Calculations on FeGeS (space group No. 14) with r2SCAN with spin–orbit coupling (remark: The undoped crystal's own electrons and holes change the coefficient by 10 μV/K or more up to 10¹⁹ per cm³ at 600 K and up to 10²⁰ at 900 K, and the second set's often at heavier doping and lower temperature too. Those values, of which some even have their sign reversed, hang on the gap, and on giving electrons and holes the same relaxation time. r2SCAN usually makes a gap too narrow) yield an intrinsic conductivity normalised by the scattering time τ along the axis of highest σ at 300 K of 0.00031 ×10¹⁸ per Ω m s, an intrinsic conductivity normalised by the scattering time τ along the axis of highest σ at 600 K of 0.12 ×10¹⁸ per Ω m s, an intrinsic conductivity normalised by the scattering time τ along the axis of highest σ at 900 K of 1.1 ×10¹⁸ per Ω m s, a second-highest principal conductivity over scattering time at 300 K without doping of 0.00026 ×10¹⁸ per Ω m s, a second-highest principal conductivity over scattering time at 600 K without doping of 0.12 ×10¹⁸ per Ω m s and a second-highest principal conductivity over scattering time at 900 K without doping of 1.0 ×10¹⁸ per Ω m s. With r2SCAN with spin–orbit coupling, we obtain for Cu2Ga2TeS3 (space group No. 5) (remark: The undoped crystal's own electrons and holes change the coefficient by 10 μV/K or more up to 10¹⁸ per cm³ at 900 K, and the second set's often at heavier doping and lower temperature too. Those values hang on the gap, and on giving electrons and holes the same relaxation time. r2SCAN usually makes a gap too narrow. HSE06 gives these bands a gap of 1.74 eV) an intrinsic conductivity normalised by the scattering time τ along the axis of highest σ at 600 K of 0.00036 ×10¹⁸ per Ω m s, an intrinsic conductivity normalised by the scattering time τ along the axis of highest σ at 900 K of 0.016 ×10¹⁸ per Ω m s, a second-highest principal conductivity over scattering time at 600 K without doping of 0.00033 ×10¹⁸ per Ω m s, a second-highest principal conductivity over scattering time at 900 K without doping of 0.016 ×10¹⁸ per Ω m s, an undoped electrical conductivity over relaxation time along the third principal axis at 600 K of 0.00030 ×10¹⁸ per Ω m s and an undoped electrical conductivity over relaxation time along the third principal axis at 900 K of 0.014 ×10¹⁸ per Ω m s. With r2SCAN with spin–orbit coupling, we obtain for Sc2SiS (space group No. 166) (remark: The undoped crystal's own electrons and holes change the coefficient by 10 μV/K or more up to 10²¹ per cm³ at 300 K, up to 10²¹ at 600 K and up to 10²¹ at 900 K, and the second set's often at heavier doping and lower temperature too. Those values, of which some even have their sign reversed, hang on the overlap, and on giving electrons and holes the same relaxation time. r2SCAN can close a real gap. HSE06 gives these bands no gap) an a-axis electrical conductivity per relaxation time σ/τ of the undoped material at 300 K of 220 ×10¹⁸ per Ω m s, an a-axis electrical conductivity per relaxation time σ/τ of the undoped material at 600 K of 220 ×10¹⁸ per Ω m s, an a-axis electrical conductivity per relaxation time σ/τ of the undoped material at 900 K of 230 ×10¹⁸ per Ω m s, an undoped electrical conductivity over relaxation time along the c axis at 300 K of 130 ×10¹⁸ per Ω m s, an undoped electrical conductivity over relaxation time along the c axis at 600 K of 130 ×10¹⁸ per Ω m s and an undoped electrical conductivity over relaxation time along the c axis at 900 K of 130 ×10¹⁸ per Ω m s. With r2SCAN with spin–orbit coupling, we obtain for BeGeAsP (space group No. 9) (remark: The undoped crystal's own electrons and holes change the coefficient by 10 μV/K or more up to 10¹⁸ per cm³ at 900 K, and the second set's often at heavier doping and lower temperature too. Those values hang on the gap, and on giving electrons and holes the same relaxation time. r2SCAN usually makes a gap too narrow. HSE06 gives these bands a gap of 1.33 eV) an intrinsic conductivity per unit relaxation time (σ/τ) at T = 600 K of 0.00061 ×10¹⁸ per Ω m s and an intrinsic conductivity per unit relaxation time (σ/τ) at T = 900 K of 0.025 ×10¹⁸ per Ω m s. With HSE06 with spin–orbit coupling, we obtain for HfZr2Pt4Sb4 (space group No. 121) an a-axis electrical conductivity per relaxation time σ/τ of the undoped material at 600 K of 7.5e-05 ×10¹⁸ per Ω m s, an a-axis electrical conductivity per relaxation time σ/τ of the undoped material at 900 K of 0.0060 ×10¹⁸ per Ω m s, an undoped electrical conductivity over relaxation time along the c axis at 600 K of 4e-05 ×10¹⁸ per Ω m s and an undoped electrical conductivity over relaxation time along the c axis at 900 K of 0.0038 ×10¹⁸ per Ω m s. With r2SCAN with spin–orbit coupling, we obtain for pyrite-type platinum diantimonide (remark: The undoped crystal's own electrons and holes change the coefficient by 10 μV/K or more up to 10¹⁹ per cm³ at 300 K, up to 10²⁰ at 600 K and up to 10²⁰ at 900 K, and the second set's often at heavier doping and lower temperature too. Those values hang on the gap, and on giving electrons and holes the same relaxation time. HSE06 gives these bands a gap of 0.11 eV) an intrinsic conductivity per unit relaxation time (σ/τ) at T = 300 K of 2.2 ×10¹⁸ per Ω m s, an intrinsic conductivity per unit relaxation time (σ/τ) at T = 600 K of 9.2 ×10¹⁸ per Ω m s and an intrinsic conductivity per unit relaxation time (σ/τ) at T = 900 K of 20 ×10¹⁸ per Ω m s.